Simulation summary

According to r2SCAN+rVV10 with HSE06 band edges, P21/c XeF4(10-2) on F-43m GaAs(110) has a valence-band offset (XeF4 minus GaAs) of -3.03 eV and a conduction-band offset (XeF4 minus GaAs) of 0.312 eV.
At the r2SCAN+rVV10 level, silver difluoride (space group Pbcn) shows a largest on-site spin moment (sphere-integrated) of 0.47 Bohr magnetons, a mean spin-splitting energy over the uppermost 1 eV of the occupied bands of 0.009 eV, an average spin splitting in the lowest 1 eV of unoccupied states of 0.010 eV and an energy of the most stable non-altermagnetic spin configuration with respect to the most stable altermagnetic one of 0.1 meV per magnetic atom. Experiment gives AgF2 (orthorhombic, Pbca) an ordered moment of 0.66 μB (for Ag, 4.2 K).
At the r2SCAN level, Al3C3Hf2Nb4 (space group C2/c) shows a ΔHf of -0.7 eV/atom.
According to r2SCAN + SOC, free carriers (electrons) in monazite-type lanthanum vanadate (remark: The electrons are so heavy that they may hop rather than move in bands, which the calculation assumes) has a maximum PF/τ at 300 K of 11 ×10¹⁰ W/(m K² s), a maximum PF/τ at 600 K of 12 ×10¹⁰ W/(m K² s) and a maximum PF/τ at 900 K of 11 ×10¹⁰ W/(m K² s).
According to r2SCAN, BaHfP2O8 (space group P-3m1) (-1.5% biaxial strain in the (0001) plane) has a cell parameter a of 5.184 Å, a lattice parameter c of 7.608 Å, a mass density of 4.743 g/cc, a ⟨dNN⟩ of 1.684 Å, a min. P–1NN distance of 1.505 Å and a longest P bond length in the first coordination shell of 1.536 Å.
According to HSE06, Be4CaMgP4 (space group P2/m) has a theoretical band gap Eg of 1.5 eV.
According to r2SCAN+rVV10, S3TeW2 (space group P-6m2) has a DOS at EF with SOC of 0.02 per eV per atom.
At the r2SCAN level, Cu6Ni5 (space group C2/m) shows an ωp of 4.70 eV, an rms band velocity at the Fermi level of 3.43 ×10⁵ m/s, a ρ0 × λ of 11.1 ×10⁻¹⁶ Ω m², a lowest plasma frequency ωp of 4.55 eV, a largest principal plasma frequency of 4.92 eV and a ρλ product along the best axis of 10.8 ×10⁻¹⁶ Ω m².
According to PBEsol, Mo3Sb2Ti3 (space group R32) has a ΔHf of -0.4 eV/atom.
At the r2SCAN level, Cu4Au3Ga (space group Immm) shows a cell volume per atom of 14 Å³/atom.
At the MACE-MPA-0 (machine-learned potential) level, NiTa3 (space group Pm-3n) shows a Hill shear modulus of 84.75 GPa, an E_VRH of 218.5 GPa, a stiffness matrix element C11 of 327.3 GPa, a stiffness matrix element C12 of 95.35 GPa, a stiffness matrix element C44 of 68.57 GPa and a Poisson's ratio (Hill) of 0.289.
According to r2SCAN, Mo3V8 (space group C2/m) has an unscreened Drude ħω_p of 5.17 eV, a lowest bare plasma energy over all polarisations of 4.92 eV, an energy of the lowest-lying plasmon of 10.91 eV, a localised surface plasmon Q factor (−ε1/ε2) for 633 nm light of 0.06, a solar-weighted absorptance of an optically thick sample of 34 % and a T_vis of a 10 nm film of 16 %.